Simulation summary

hexagonal lanthanum fluoride (space group #194) by AMSET without the carriers' screening of phonons (r2SCAN's bands fitted to HSE06's, with spin-orbit coupling) → fraction of electron scattering due to polar phonons in the pure crystal at 600 K 86 %, n-type power factor anisotropy at 600 K (AMSET, best-axis peak over worst-axis value at the same doping) 1.9, maximum n-type power factor along the best axis at 600 K (AMSET) 0.4 μW/(cm K²), electrical conductivity σ calculated with AMSET for 10¹⁹ cm⁻³ electron doping at 600 K 0.00 S/cm, electron drift mobility μ computed using AMSET at a carrier density of 10¹⁹ cm⁻³ and 600 K 0.0 cm²/(V s)